Simulation summary

Compound  Symmetry  Theory  Remark  Total spin moment per formula unit [μB]
Pt₇Ag₄ intermetallic  C2/m, no. 12  r2SCAN meta-GGA  -  0.00
Sr₅Ge₂N₆  C2/c, no. 15  r2SCAN meta-GGA  -  0.00
W₃Sn₄NiCu₂₄S₃₂  I4̄2m, no. 121  r2SCAN meta-GGA  -  0.37
TiW₂S₂Se₂Te₂  P3m1, no. 156  DFT-LDA  -  0.00
gallium telluride (GaTe)  I4/mcm, no. 140  r2SCAN+rVV10  -  0.00
iron silicide (Fe₃Si₂)  R3̄m, no. 166  DFT (PBEsol)  other calculations of this phase find no net moment  4.58
Rh₂Pd₆ZnIn₇ intermetallic  P4/mmm, no. 123  r2SCAN+rVV10  -  0.00
GdCOB (Ca₄GdO(BO₃)₃)  Cm, no. 8  HSE06+D3  in its own antiferromagnetic order  0.00
barium calcium iron selenide (Ba₃CaFe₂Se₉)  P3m1, no. 156  rMS-RPBEl  not the ground state  0.02
cesium manganese sulfide (CsMn₃S₄)  P2, no. 3  r2SCAN meta-GGA  -  4.0
UVS3  Pnma  r2SCAN meta-GGA  -  5.0
WTl₃I₂Br₆  P1̄, no. 2  r2SCAN+U+rVV10  -  0.00
CaCu3Al2  Cmmm  r2SCAN meta-GGA  -  0.00
Sm3YO4Br4  I4mm  HSE06 hybrid DFT  doubtful: it relaxed to a cell whose proportions differ from the given one's by over 8%; another spin order may be lower  15.0
iron germanide (Fe₉Ge)  C2/m, no. 12  DFT (PBEsol)  -  19.02
TiSnO2  R-3m  r2SCAN+U+rVV10  the magnetic order is undecided  0.00
calcium fluoride (CaF₂)  P4/nmm, no. 129  DFT (PBE)  -  0.00
lanthanum iron aluminum oxide (La₂FeAlO₆)  R3̄, no. 148  DFT (PBEsol)  doubtful: the run may have ended in a false, metastable or unconverged electronic or spin state; other calculations of this phase find no net moment  2.22
Ta₂Fe₃Rh intermetallic  P6₃/mmc, no. 194  r2SCAN meta-GGA  -  0.00
lead sulfide (Pb₂S)  P3̄, no. 147  r2SCAN+rVV10  -  0.00
CuP2  P21/c  r2SCAN meta-GGA  -  0.00
gallium selenide (GaSe₂)  P2₁, no. 4  r2SCAN+D4  -  0.00
CuAcSeO₆  P312, no. 149  r2SCANh  another spin order may be lower  2.00
Ruddlesden-Popper Ti₂Ca₃O₇  -  r2SCAN meta-GGA  -  0.00